* Hf11WO3 in P-1, #2, middle pair: GGA-PBEsol (remark: doubtful: the cells may differ in a second way, such as a distortion that only some of them made, so their differences needn't come from the stated change) interaction energy of the pair (negative for attraction) -0.180 eV
* ScNi4Sn6 in I-42m, #121: r²SCAN quadrupole coupling size (Ni) 9.26 MHz, highest NQR line (Ni) 4.66 MHz
* 32.1Al2O3-50.7SiO2-17.2Y2O3 glass (mol%): HSE06 (remark: a learned potential made the glass) computed gap with tail states 5.558 eV
* P6_3/mmc Ru(0001) deposited on Cmcm BaPd(010): r2SCAN+rVV10 work of separation 1.85 J/m², shortest distance across 2.70 Å, contact potential 3.06 eV